Simulation summary

Mn4Fe3Ni in I4/mmm | MACE-MPA-0 (machine-learned potential) | elastic stiffness constant C44 141.7 GPa | Poisson's ratio (Voigt–Reuss–Hill average) 0.227 | speed of sound (longitudinal, polycrystalline) 5.375 km s⁻¹ | shear sound speed (polycrystalline) 3.193 km s⁻¹ | elastic Debye temperature θD 465.0 K
Ca4Au3Sb in I4/mmm | PET-MAD-S 1.6 (machine-learned potential) | elastic stiffness constant C44 26.54 GPa | Poisson's ratio (Voigt–Reuss–Hill average) 0.268 | speed of sound (longitudinal, polycrystalline) 3.362 km s⁻¹ | shear sound speed (polycrystalline) 1.892 km s⁻¹ | elastic Debye temperature θD 214.7 K